1. K2HfO3 (potassium hafnium oxide) [Pmc21, No. 26]: r²SCAN0, of the electrons alone, at long wavelengths n_max − n_min 0.047, optical refractive index 1.591
2. Ca2PdH4 (calcium palladium hydride) [I4/mmm, No. 139]: HSEsol, of the electrons alone, at long wavelengths n_max − n_min 1.341, optical refractive index 3.263
3. Ga1 Mg2 O6 Sb1 [R3, No. 146]: r²SCAN, of the electrons alone, at long wavelengths n_max − n_min 0.078, optical refractive index 1.858